Simulation summary

Compound	Symmetry	Case	experiment	Method	Result
tetragonal SnAlAgS4	I-4	temperature: 300	-	HSE06	κL along the highest-κL direction (BTE, HSE06, 300 K) 2.47 W/(m·K); mean lattice contribution to the thermal conductivity at 300 K with all elements monoisotopic (Boltzmann equation, HSE06) 2.48 W/(m·K); four-phonon scattering rate normalized to the total rate for heat-carrying phonons at 300 K (BTE at the HSE06 level) 18.0 %; κ-weighted median phonon MFP (HSE06, BTE, 300 K) 71.1 nm; lattice contribution to the a-axis thermal conductivity at 300 K (HSE06 + BTE) 2.47 W/(m·K); HSE06 phonon thermal conductivity in the b direction at 300 K from Boltzmann transport theory 2.47 W/(m·K)
YNb3O6	P63/mcm	-	-	HSE06	κL along the highest-κL direction (BTE, HSE06, 300 K) 37.64 W/(m·K)
4H-silicon carbide	P63mc	temperature: 300	thermal conductivity = 471 W/(m K) (4H, single crystal, in the basal plane, 300 K, semi-insulating)	HSE06	κL along the highest-κL direction (BTE, HSE06, 300 K) 468.62 W/(m·K); mean lattice contribution to the thermal conductivity at 300 K with all elements monoisotopic (Boltzmann equation, HSE06) 495.67 W/(m·K); four-phonon scattering rate normalized to the total rate for heat-carrying phonons at 300 K (BTE at the HSE06 level) 1.1 %; κ-weighted median phonon MFP (HSE06, BTE, 300 K) 821.9 nm; lattice contribution to the a-axis thermal conductivity at 300 K (HSE06 + BTE) 468.62 W/(m·K); HSE06 phonon thermal conductivity in the b direction at 300 K from Boltzmann transport theory 468.62 W/(m·K)
monoclinic SiPN3	P21	-	-	HSE06	κL along the highest-κL direction (BTE, HSE06, 300 K) 119.11 W/(m·K)